Calculated properties

We ran r²SCAN on potassium sodium copper fluoride (K3NaCu2F9) [No. 164] and found that its average K Bader charge is 0.90 e, its average Na Bader charge is 0.90 e, its average Cu Bader charge is 1.59 e and its average F Bader charge is -0.75 e.